First-principles data

## Ag₂CdSiTeS₃ (space group Cm)
r²SCAN results
mean optical dielectric constant: 6.70
average static dielectric constant: 10.0
average polar optical phonon energy ħω_po: 27 meV
mean phonon energy: 22 meV

## ZnInON (space group Pca2₁)
r²SCAN results
mean optical dielectric constant: 6.76

## ordered Hg₀.₅Cd₀.₅S (space group P3m1)
r²SCAN+rVV10 and r²SCAN results
mean optical dielectric constant: 7.25

## MgHg3Te4 (space group P-43m)
r²SCAN+rVV10 and r²SCAN results
mean optical dielectric constant: 10.69